r²SCAN gives Ir₃Te₄Se₂ (space group C2/m, no. 12) an average Bader volume per Ir atom of 19.6 Å^3, an average Bader volume per Te atom of 24.9 Å^3 and an average Bader volume per Se atom of 22.5 Å^3.
r²SCAN+U+rVV10 gives MnLi₂NaBr₆ (space group P1, no. 1) an on-site magnetic moment m_Mn of 4.05 μB.